Computed values

Compound & Space group & Method & Result \\
\hline
orthorhombic ordered HgTe0.75Se0.25 & Pmn21, orthorhombic & r²SCAN+rVV10 & energy above the convex hull 16 meV atom⁻¹; crystal binding energy relative to isolated atoms 1.82 eV per atom; density of states at the Fermi level 0.005 per eV per atom; bare Sommerfeld coefficient 0.022 mJ/(mol K²); density 7.89 g/cm3; energy of formation including the spin-orbit interaction -0.184 eV per atom \\
pyrite-type palladium pernitride (PdN2) & - & DFT-r2SCAN & energy above the convex hull 433 meV atom⁻¹; crystal binding energy relative to isolated atoms 4.14 eV per atom; density of states at the Fermi level 0.04 per eV per atom; bare Sommerfeld coefficient 0.27 mJ/(mol K²); density 7.02 g/cm3 \\
K2Au3 & Immm & DFT-r2SCAN & energy above the convex hull 0.0 meV atom⁻¹; crystal binding energy relative to isolated atoms 2.76 eV per atom; density of states at the Fermi level 0.20 per eV per atom; bare Sommerfeld coefficient 2.40 mJ/(mol K²); density 8.24 g/cm3; energy of formation including the spin-orbit interaction -0.354 eV per atom \\
tetragonal Mg4BaGe3 & P4/mmm, tetragonal & DFT-r2SCAN & heat capacity at constant volume (50 K) 53.6 J/(mol K); heat capacity at constant volume (100 K) 123.2 J/(mol K); heat capacity at constant volume (200 K) 173.6 J/(mol K); heat capacity at constant volume (298 K) 187.2 J/(mol K); heat capacity at constant volume (600 K) 196.0 J/(mol K); heat capacity at constant volume (1000 K) 198.4 J/(mol K) \\